A15 Cr3Ge, temp. 300 K
functional: r²SCAN
remark: metallic, and in good metals electrons carry most of the heat; the lattice part leaves out scattering by electrons, so may be too high
κL: 19 W/mK
κ_lat without phonon-isotope scattering: 21 W/mK
lattice thermal conductivity κL for 100 nm grains: 14 W/mK
lattice thermal diffusivity: 6.3 mm²/s
isochoric heat capacity per unit volume: 2.96 MJ/(m³ K)
heat-capacity-weighted relative anharmonic linewidth (% of phonon frequency): 0.33

Rb2Hf3OF12 (R-3m, No. 166), temp. 300 K
functional: r²SCAN
κL,a: 1.5 W/mK
lattice thermal conductivity κl in the b direction: 1.5 W/mK
lattice thermal conductivity along the c axis: 0.65 W/mK

ZnAlPSe (R3m, No. 160), temp. 300 K
functional: r²SCAN
κL: 25 W/mK
κ_lat without phonon-isotope scattering: 26 W/mK
lattice thermal conductivity κL for 100 nm grains: 11 W/mK
lattice thermal diffusivity: 14 mm²/s
isochoric heat capacity per unit volume: 1.71 MJ/(m³ K)
heat-capacity-weighted relative anharmonic linewidth (% of phonon frequency): 0.76

ScOBr (Pmmn, No. 59), temp. 300 K
functional: r²SCAN+rVV10
κL,a: 8.8 W/mK
lattice thermal conductivity κl in the b direction: 8.8 W/mK
lattice thermal conductivity along the c axis: 0.62 W/mK